Simulation summary

When Bi3NaS5 (#2) is calculated with r2SCAN+rVV10, the minimum optical vibrational frequency is 39 cm-1 and the highest zone-centre vibrational frequency including the LO shift is 274 cm-1.
We ran r2SCAN+U on columbite-(Mn) (manganese(II) niobate) and found that its minimum optical vibrational frequency is 67 cm-1.
When B2FeO4 (#122) is calculated with r2SCAN+U, the minimum optical vibrational frequency is 46 cm-1.